Within SOGGA, LiLu2RuO6 in P2_1/c, No. 14 (remark: other calculations of this phase find no net moment) is found to have a total spin moment per formula unit of 3.0 μB.
ScRh3B in Pm-3m was studied in r2SCAN, where its total spin moment per formula unit equals 0.00 μB.
IrCo2Ag in P3m1 was studied in r2SCAN (remark: another spin order may be lower), where its total spin moment per formula unit equals 4.34 μB.
Tl2AcAuTe3 in R3m was studied in r2SCAN+rVV10, where its total spin moment per formula unit equals 0.00 μB.
Within r2SCAN, Zr15InSi16 in Cm, No. 8 is found to have a total spin moment per formula unit of 0.00 μB.
Within r2SCAN+rVV10, Sn2As2Te5 in Cm is found to have a total spin moment per formula unit of 0.00 μB.
NaScS2 in R-3m, No. 166 was studied in r2SCAN, where its total spin moment per formula unit equals 0.00 μB.
Within LDA, VPt2Se4Te2 in P-3m1, No. 164 (remark: another spin order may be lower) is found to have a total spin moment per formula unit of 1.43 μB.
RbNaPuCl6 in P-31c, No. 163 was studied in r2SCAN+U, where its total spin moment per formula unit equals 4.00 μB.
La3TiBi5 in P6_3/mcm, No. 193 was studied in r2SCAN+rVV10, where its total spin moment per formula unit equals 0.00 μB.
Rb2TiF5 in P4/mmm, No. 123 was studied in PBEsol, where its total spin moment per formula unit equals 1.00 μB.
Sc2MnRh3 in P-3m1, No. 164 was studied in r2SCAN, where its total spin moment per formula unit equals 4.55 μB.
Within PBE, CaCuSi in P6_3/mmc, No. 194 is found to have a total spin moment per formula unit of 0.00 μB.
Within r2SCAN, Cr4As3 in Cm, No. 8 is found to have a total spin moment per formula unit of 0.00 μB.
Within rSCAN, elpasolite K2NaCrF6 is found to have a total spin moment per formula unit of 3.0 μB.
Li2CoN in P6/mmm was studied in r2SCAN, where its total spin moment per formula unit equals 0.00 μB.
Within r2SCAN, jadeite (NaAlSi2O6) is found to have a total spin moment per formula unit of 0.00 μB.
Within PBEsol, GdDyV2O8 in I-4m2, No. 119 (remark: another spin order may be lower) is found to have a total spin moment per formula unit of 12.0 μB.
Rb3Mn2Cl8 in C2/m, No. 12 was studied in r2SCAN+U+rVV10, where its total spin moment per formula unit equals 0.00 μB.
Within r2SCAN+U+rVV10, KNiCl3 in R-3c is found to have a total spin moment per formula unit of 0.00 μB.
LiSr2SiH in P6_3/mmc, No. 194 was studied in HSEsol, where its total spin moment per formula unit equals 0.00 μB.
Within r2SCAN, La8Ge5Se in I-4, No. 82 (remark: the magnetic order is undecided) is found to have a total spin moment per formula unit of 1.70 μB.
BaPd5 in Pnma, No. 62 was studied in r2SCAN, where its total spin moment per formula unit equals 0.00 μB.
Within r2SCAN, NbFe3 in Fm-3m, No. 225 is found to have a total spin moment per formula unit of 5.94 μB.
Within vdW-DF3-opt2, LaBi3O4I4 in Amm2, No. 38 is found to have a total spin moment per formula unit of 0.00 μB.
Within optB86b-vdW, HBr phase III in Cmc2_1, No. 36 is found to have a total spin moment per formula unit of 0.00 μB.
FeNiGe in P63/mmc was studied in LDA (VWN) (remark: other calculations of this phase find no net moment), where its total spin moment per formula unit equals 2.17 μB.
Mn2PtPd5 in P4/mmm, No. 123 was studied in AM05 (remark: another spin order may be lower), where its total spin moment per formula unit equals 8.50 μB.
Within PBEsol, HfTiTc in I4mm is found to have a total spin moment per formula unit of 0.00 μB.
Cu24Al7Sb in Pm-3m, No. 221 was studied in r2SCAN, where its total spin moment per formula unit equals 0.00 μB.
Within HSE06, LiSr2Nb3O10 in I-4m2, No. 119 is found to have a total spin moment per formula unit of 0.00 μB.
BaCd(CO3)2 in R-3, No. 148 was studied in r2SCAN, where its total spin moment per formula unit equals 0.00 μB.